Simulation summary

Compound, Space group, Case, Functional, Mean lattice thermal conductivity at 300 K by the Boltzmann equation in a learned potential [W/(m K)], Lattice thermal conductivity in its best direction at 300 K by the Boltzmann equation in a learned potential [W/(m K)], Lattice thermal conductivity in its worst direction at 300 K by the Boltzmann equation in a learned potential [W/(m K)], Ratio of the best direction's lattice thermal conductivity to the worst's at 300 K by the Boltzmann equation in a learned potential, Mean lattice thermal conductivity with one isotope of each element at 300 K by the Boltzmann equation in a learned potential [W/(m K)], "Mean width of the phonons, as a share of their frequency, at 300 K by the Boltzmann equation in a learned potential [%]", expt.
ordered PdPtTe₀.₅SeS₀.₅, "P1̄, #2", temperature: 300, "Boltzmann equation in PET-MAD, on a structure that the potential relaxed and DFT didn't", 6.04, 6.51, 5.44, 1.20, 6.13, 0.55, -
zinc-blende CdS, F-43m, temperature: 300, "Boltzmann equation in PET-MAD, on a structure that the potential relaxed and DFT didn't", 13.59, 13.59, 13.59, 1.00, 14.31, 1.02, "CdS (phase not stated): thermal conductivity = 0.16 W/(cm K) (300 K, lattice part)"
BaAl₆TiO₁₂, "R3̄, #148", temperature: 300, "Boltzmann equation in PET-MAD, on a structure that the potential relaxed and DFT didn't", 6.10, 6.12, 6.07, 1.01, 6.14, 1.63, -